First-principles data

Calculations on SrCaCl2F2 [P4mm] with r2SCAN+rVV10 yield a net magnetic moment of 0.00 μB/formula unit.
With r2SCAN meta-GGA, we obtain for YCo3 [R-3m] a magnetic moment of 4.03 μB/formula unit.
Calculations on As8Te3 [R-3m] with r2SCAN+D4 yield a net magnetic moment of 0.00 μB per formula unit.
Calculations on Sm3ThAs4 [Cmmm] with r2SCAN+rVV10 (remark: 4f moments left out) yield a total magnetization of 0.00 μB per formula unit.
Calculations on Hf8FeCoZn2 [I4/mmm] with r2SCAN+rVV10 (remark: another spin order may be lower) yield a magnetic moment of 1.31 μB/formula unit.
Calculations on Eu4B2O9 [P-1] with r2SCAN meta-GGA (remark: the magnetic order is undecided) yield a magnetic moment of 24.0 μB/formula unit.
Calculations on CeFe2B5C [Imm2] with DFT (PBE) yield a magnetic moment of 0.00 μB/formula unit.
Calculations on V8O7F2 [P-3m1] with r2SCAN+rVV10 yield a net magnetic moment of 0.00 μB/formula unit.
With r2SCAN meta-GGA, we obtain for Ti9SnO20 [C2/m] a total spin moment of 0.00 μB per formula unit.
Calculations on Sr2MnInS5 [Cmc21] with r2SCAN meta-GGA yield a net magnetic moment of 0.00 μB/formula unit.
Calculations on nickel monogermanide [Pm-3m] with r2SCAN meta-GGA yield a total magnetic moment of 0.00 μB/formula unit.
With r2SCAN+rVV10, we obtain for K2Mo3S3 [P-6m2] a total spin moment of 0.00 μB per formula unit.
Calculations on GdTa2B6 [P6_3/mmc] with r2SCAN meta-GGA yield a magnetic moment of 0.00 μB per formula unit.
Calculations on CaYIr4 [F-43m] with r2SCAN meta-GGA yield a magnetic moment per formula unit of 0.00 μB.
With HSEsol, we obtain for uranium diantimonide [P4/nmm] a magnetic moment of 0.00 μB/formula unit.
Calculations on TiMoSn [Pnma] with r2SCAN meta-GGA yield a magnetic moment per formula unit of 0.00 μB.
With r2SCAN meta-GGA, we obtain for RuBe4Si [F-43m] a magnetic moment per formula unit of 0.00 μB.
With r2SCAN meta-GGA, we obtain for LaRh3In3 [I4/mmm] a net moment of 0.00 μB/formula unit.
Calculations on AuScO2 [R-3m] with r2SCAN+rVV10 yield a total magnetic moment of 0.00 μB/formula unit.
Calculations on Na3HgF6 [R3] with vdW-DF-cx (remark: the magnetic order is undecided) yield a magnetic moment of 1.0 μB per formula unit.
Calculations on Cs2NbHO3 [Cm] with r2SCAN meta-GGA yield a total spin moment of 0.00 μB/formula unit.
Calculations on Sr3Pb5TeBr14 [Imm2] with r2SCAN meta-GGA yield a total spin moment of 0.00 μB per formula unit.
With BEEF-vdW, we obtain for RbScO2 [R-3m] a net magnetic moment of 0.00 μB/formula unit.
Calculations on NaPF6 [P63] with r2SCAN+rVV10 yield a total magnetic moment of 0.00 μB/formula unit.